Simulation summary

| Formula | Space group | experimental value | Theory | Bulk modulus (Reuss bound) at 300 K calculated with r²SCAN [GPa] |
|---|---|---|---|---|
| CdTi3N2 | P6_3/mmc, hexagonal | - | r²SCAN, Reuss's bound at 300 K | 157.5 |
| BeZnGe2As4 | I-42m, tetragonal | - | r²SCAN+rVV10, Reuss's bound at 300 K | 73.7 |
| TiNb3O6 | R-3, rhombohedral | - | r²SCAN, Reuss's bound at 300 K | 159.3 |
| Ni2GeO4 | Fd-3m, cubic | bulk modulus = 203 GPa | r²SCAN, Reuss's bound at 300 K | 202.6 |